At the SevenNet-0 (machine-learned potential) level, tetragonal K2SeI4 (space group I4/mmm, tetragonal) shows a unit-cell volume (Z = 2) of 635.2 Å³. At the PBE+D3(BJ) level, monoclinic gold scandium chloride (AuScCl4) (space group C2/m, monoclinic) shows a unit-cell volume of 312.6 Å³ and a number of atoms in the cell of 12. At the MS0 level, Li4Sr3SnPbN6 (space group Cm) (remark: doubtful: the cell isn't fully relaxed) shows a unit-cell volume (Z = 2) of 443.2 Å³. According to GFN1-xTB (tight binding), 2H-SiC (space group P63mc) has a unit-cell volume (Z = 2) of 45.27 Å³. According to vdW-DF3-opt2, cubic Al (space group Fm-3m, cubic) has a unit-cell volume (4 atoms) of 65.56 Å³. According to HISS, monoclinic intermetallic Pt4Ag (space group C2/m, monoclinic) has a unit-cell volume (Z = 2) of 153.6 Å³. At the r2SCANh level, monoclinic ZnCu23As7PoS32 (space group Cm, monoclinic) shows a unit-cell volume (Z = 2) of 2364 Å³. According to DFT (LDA), half-Heusler ZrCoSb (space group F-43m) has a unit-cell volume (Z = 4) of 213.4 Å³ and a volume per atom of 17.78 Å³. At the PET-OMat-S (machine-learned potential) level, monoclinic uranium silver thallium selenide (UAg2Tl2Se4) (space group C2/m, monoclinic) shows a unit-cell volume (18 atoms) of 488.4 Å³ and a volume per atom of 27.13 Å³. At the DFT-PBEsol level, rhombohedral lithium niobium bismuth selenide (Li2NbBiSe6) (space group R-3, rhombohedral) shows a unit-cell volume (hexagonal axes, 30 atoms) of 666.5 Å³. According to DFT-PBE, hexagonal silver copper aluminum oxide (AgCuAl2O4) (space group P-6m2, hexagonal) has a unit-cell volume of 87.16 Å³, a number of atoms in the cell of 8 and a volume per atom of 10.89 Å³. At the DFT-r2SCAN level, ScAu2In (space group Fm-3m) shows a unit-cell volume (16 atoms) of 305.9 Å³. At the SevenNet-l3i5 (machine-learned potential) level, monoclinic ZnHgSe2O8 (space group Pm, monoclinic) shows a unit-cell volume of 166.4 Å³ and a number of atoms in the cell of 12. At the DFT-r2SCAN level, tetragonal cesium potassium mercury telluride (CsKHgTe2) (space group I-4m2, tetragonal) shows a unit-cell volume (Z = 2) of 406.0 Å³. At the r2SCAN+rVV10 level, monoclinic CdRa2O2Cl2 (space group C2/m, monoclinic) shows a unit-cell volume (Z = 2) of 353.5 Å³. According to DFT-r2SCAN, monoclinic CdMgSeS (space group Cm, monoclinic) has a unit-cell volume of 411.9 Å³ and a number of atoms in the cell of 16. According to r2SCAN+U, Sr2BiFeO6 (space group C2/m) has a unit-cell volume (20 atoms) of 265.0 Å³. According to DFT-r2SCAN, tetragonal lanthanum aluminum nitride (La4AlN3) (space group P4/nmm, tetragonal) has a unit-cell volume (Z = 2) of 338.9 Å³. At the LAK level, LaCoGe3 (space group I4mm) shows a unit-cell volume of 192.2 Å³ and a number of atoms in the cell of 10. According to DFT-PBEsol, hexagonal intermetallic SrPt3Sn2 (space group P6/mmm, hexagonal) has a unit-cell volume of 124.4 Å³ and a number of atoms in the cell of 6. According to r2SCAN+D3, monoclinic BiRbGeS4 (space group P2_1/c, monoclinic) has a unit-cell volume of 755.2 Å³ and a number of atoms in the cell of 28. At the DFT-PBE level, monoclinic TiCaSiO5 (space group C2/c, monoclinic) shows a unit-cell volume (32 atoms) of 379.2 Å³ and a volume per atom of 11.85 Å³. At the DFT-PBEsol level, tetragonal Mo3TiC2N2 (space group I4/mmm, tetragonal) shows a unit-cell volume of 158.1 Å³, a number of formula units Z of 2 and a volume per atom of 9.878 Å³. According to DFT-r2SCAN, monoclinic Ti8C4N3 (space group C2/m, monoclinic) has a unit-cell volume (30 atoms) of 313.5 Å³. At the r2SCAN+U level, monoclinic VOF2 (space group Cc, monoclinic) shows a unit-cell volume of 594.2 Å³ and a number of atoms in the cell of 48. According to DFT-r2SCAN, SiGe4C (space group P3m1) has a unit-cell volume of 112.4 Å³ and a number of atoms in the cell of 6. At the r2SCAN+rVV10 level, orthorhombic GaInAsP (space group I2_12_12_1, orthorhombic) shows a unit-cell volume (16 atoms) of 381.4 Å³. According to DFT (LDA), orthorhombic rhenium iron silicide (ReFe2Si3) (space group Cmmm, orthorhombic) has a unit-cell volume of 164.0 Å³ and a number of formula units Z of 2. According to vdW-DF-cx, tetragonal Ca2SeS (space group P4/mmm, tetragonal) has a unit-cell volume of 97.09 Å³ and a number of formula units Z of 1. According to DFT-r2SCAN, tetragonal intermetallic MgZr2Al (space group P4/mmm, tetragonal) has a unit-cell volume of 83.48 Å³ and a number of atoms in the cell of 4. At the DFT-r2SCAN level, Cu2Au6Ga (space group P42/mnm) shows a unit-cell volume of 286.9 Å³, a number of atoms in the cell of 18 and a volume per atom of 15.94 Å³. According to PBE+U, orthorhombic rubidium manganese iron fluoride (Rb4MnFe3F12) (space group Cmmm, orthorhombic) has a unit-cell volume (40 atoms) of 620.0 Å³.